Y4SnSeS2 (P2/m), 119Sn Mössbauer spectrum
functional: r2SCAN meta-GGA
Sn Mössbauer isomer shift with respect to CaSnO3 or SnO2: 1.89 mm/s
Sn Mössbauer ΔEQ: -0.24 mm/s
electric field gradient (EFG) Vzz at tin nuclei: 2.79 ×10²¹ V/m²
η of the EFG at Sn: 0.35

α-anhydrous magnesium chloride, sheared by +1.8% between the [1-100] and [11-20] axes
functional: r2SCAN+D3(BJ)
lowest zone-center optical phonon frequency (negative if imaginary): 160.1 cm-1